CoFe$_6$Si in #123, (101) slab, 2 Fe termination above 2 Fe and CoSi
functional: r2SCAN meta-GGA
work function: 3.73 eV

Sr$_2$TeF$_2$ in #139, Te$_{\mathrm{i}}$
functional: HSE06 hybrid DFT
remark: further charges may be stable
transition level above valence band (0/-2): 2.76 eV
transition level below conduction band (0/-2): 0.37 eV

AlCuSTe in #40
functional: rVV10
remark: doubtful: it includes the strain energy of another functional's geometry
energy relative to the I212121 order: 40.23 meV/atom

BaSiO$_3$ in #19, P$_{\mathrm{Si}}$, in the growth that favours it most
functional: r2SCAN with HSE06 band edges
formation energy with Fermi level at valence band top (charge +1): -2.90 eV
formation energy with Fermi level at valence band top (charge -1): 6.99 eV

CaMgZn2Al in I-4m2, -1.5% biaxial strain in the (001) plane
functional: HSE06 hybrid DFT
calculated band gap: 0.00 eV

Al$_5$AuRu$_4$ in #123
functional: r2SCAN meta-GGA
unscreened plasma energy of free electrons: 5.79 eV
least unscreened plasma energy over polarisations: 4.56 eV
lowest plasmon: 22.30 eV
sunlight absorbed by an opaque piece: 41 %
daylight through a 10 nm film: 37 %
width of hyperbolic range: 0.00 eV

Pd$_5$Ti$_3$ in #123
functional: DFT-LDA
density of states within about 0.2 eV of the Fermi level: 0.708 states/eV per atom

Bi$_4$Sr$_3$BaO$_{12}$ in #1
functional: r2SCAN with spin–orbit coupling
remark: The undoped crystal's own electrons and holes change the coefficient by 10 μV/K or more up to 10¹⁸ per cm³ at 600 K and up to 10¹⁹ at 900 K, and the second set's often at heavier doping and lower temperature too. Those values, of which some even have their sign reversed, hang on the gap, and on giving electrons and holes the same relaxation time. r2SCAN usually makes a gap too narrow. HSE06 gives these bands a gap of 0.96 eV
undoped conductivity over relaxation time (third, 300 K): 4.9e-05 ×10¹⁸ per Ω m s
undoped conductivity over relaxation time (third, 600 K): 0.029 ×10¹⁸ per Ω m s
undoped conductivity over relaxation time (third, 900 K): 0.32 ×10¹⁸ per Ω m s

Ti4Ni3PtGe4 in P-43m
functional: DFT (PBEsol)
density: 7.721 g/cm³
mean distance to the nearest neighbour: 2.445 Å
lattice constant a: 5.682 Å
mean distance from Pt to its 8 nearest neighbours: 2.529 Å
mean distance from Ni to its 8 nearest neighbours: 2.438 Å

AuSmGe in #186
functional: r2SCAN meta-GGA
colour CIELAB (L*): 83
colour CIELAB (a*): 0.00
colour CIELAB (b*): 12
colour CIELAB (C*): 12

HfZrNb2N4 in P3m1, on the lattice of HfZrRu2N4
functional: PBEsol+DMFT
largest lasting moment of a d shell in the paramagnet: 0.100 μB
largest instantaneous moment of a d shell: 1.673 μB
mass enhancement of the quasiparticles: 1.062

CsSmC$_2$O$_6$ in #15, Tm$_{\mathrm{Sm}}$
functional: r2SCAN with HSE06 band edges
remark: 4f levels left out
transition level above valence band (+1/0): 1.15 eV
transition level below conduction band (+1/0): 4.89 eV

Y3Ni8Rh in R-3m
functional: r2SCAN meta-GGA
magnetisation: 0.15 T
spin polarisation at Fermi level: -30 %

Ni3Zn2Si in Cmmm
functional: r2SCAN meta-GGA
bulk modulus: 175 GPa

Ag$_2$Sr$_2$Ba in #127
functional: r2SCAN meta-GGA
interband ε2 (3 eV): 3.8
interband ε2 (5 eV): 2.6

HgCu$_2$SiTe$_2$Se$_2$ in #5, V$_{\mathrm{Hg}}$, in the growth that favours it most
functional: r2SCAN+rVV10 with HSE06 band edges
remark: further charges may be stable
formation energy with Fermi level at valence band top (charge -1): 1.34 eV
formation energy with Fermi level at valence band top (charge -2): 1.47 eV

Ba3Sr2Sn4O13 in Cmcm
functional: HSE06 hybrid DFT
calculated band gap: 3.43 eV

PtCu4Zn4 in I4/mmm
functional: r2SCAN meta-GGA
bulk modulus: 148 GPa

Hf4SiN3 in P63/mmc
functional: r2SCAN meta-GGA
magnetic moment: 0.00 μB per atom

LuMg$_2$As$_2$ in #164, on the lattice of Mg2LaAs2
functional: HSE06 hybrid DFT
density of states within about 0.2 eV of the Fermi level: 0.337 states/eV per atom

Mo$_2$WNbB$_4$ in #38, (100) slab, MoB termination above WB
functional: r2SCAN meta-GGA
work function: 4.27 eV

Ag$_2$YGdO$_4$ in #164
functional: r2SCAN meta-GGA
largest spin moment within a sphere: 6.85 μB

K4BaGe3O9 in C2
functional: r2SCAN meta-GGA
hole mass (at 6° from [101]): 18 m_e
hole mass (along b): 36 m_e

ZnPt$_3$Ni$_4$ in #51
functional: r2SCAN meta-GGA
nearest neighbours (Ni–Pt): 2.54 Å
nearest neighbours (Ni–Zn): 2.61 Å

Ta$_3$ZrMg$_5$ in #44
functional: PET-OMAD-S (machine-learned potential)
shear modulus (Hill average): 35.32 GPa
Young's modulus (Hill average): 89.45 GPa
highest zone-centre vibration of the computed cell: 255.9 cm⁻¹
energy of mixing from Mg5Zr4 and Mg5Ta4 in the I4/mmm structure: 1.728 meV/atom
Poisson's ratio (Hill average): 0.266
longitudinal speed of sound in a polycrystal: 4.014 km/s

NiPd$_2$Co in #123
functional: DFT-LDA
magnetic moment: 0.80 μB per atom

MnB in #141
functional: HSE06 hybrid DFT
net spin moment of the cell: 40.52 μB
largest spin moment on one atom: 2.787 μB

type-II clathrate Ge
functional: r2SCAN meta-GGA
vibrational free energy (50 K): 35 meV/atom
vibrational free energy (100 K): 31 meV/atom
vibrational free energy (200 K): 14 meV/atom
vibrational free energy (298 K): -13 meV/atom
vibrational free energy (600 K): -140 meV/atom
vibrational free energy (1000 K): -367 meV/atom

Y2CoGe2 in C2/m
functional: r2SCAN meta-GGA
magnetic moment: 0.10 μB per atom

Al$_3$CuTe$_5$ in #1, (11-1) slab
functional: r2SCAN+rVV10
surface energy: 0.55 J/m²

wolframite-type TaScO$_4$, F$_{\mathrm{O}}$, site 4g at 0.24 0.12 0.59
functional: HSE06 hybrid DFT
zero phonon line (hole capture at charge 0): 4.96 eV
relaxation energy (hole capture at charge 0): 1.06 eV
mean phonon energy (hole capture at charge 0): 82 meV
lower bound on the Huang Rhys factor (hole capture at charge 0): 12.9
classical barrier to nonradiative capture (hole capture at charge 0): 3.59 eV
emission peak if radiative (hole capture at charge 0): 3.90 eV

Bi$_2$Ag$_3$Rb$_2$Cs in #166
functional: r2SCAN meta-GGA
density: 6.01 g/cm³
energy above competing phases: -11 meV/atom
cohesive energy: 2.26 eV/atom